Computed values

Crystal & Symmetry & System & Method & Result \\
\hline
MnFe$_5$Al$_6$ & No. 12 & double counting: fixed, bands: r2scan, kelvin: 600 & r2SCAN+DMFT at 600 K with a fixed double counting & relative change in resistivity for a tenfold reduction in the assumed scattering rate 50 % \\
Ti$_6$MnFe$_{14}$Si$_7$ & No. 148 & double counting: fixed, bands: r2scan, kelvin: 600 & r2SCAN+DMFT at 600 K with a fixed double counting & relative change in resistivity for a tenfold reduction in the assumed scattering rate 26 %; paramagnetic DMFT electronic thermal conductivity at 600 K 0.9 W/mK \\